monoclinic InAl$_{3}$BN$_{5}$ (No. 4); DFT-HSE06; total magnetic moment per formula unit: 0.00 Bohr magnetons
cubic Mn$_{3}$Pt (No. 221); PBEsol+SOC (remark: not the ground state); total magnetic moment per formula unit: 1.68 Bohr magnetons